First-principles data

At the r2SCAN with HSE06 band edges level, the V_Mg defect in ordered Mg0.25Zn0.75S (P-43m, No. 215) (growth conditions most conducive to defect formation) (remark: further charges may be stable) shows a formation energy with Fermi level in mid gap of 1.45 eV.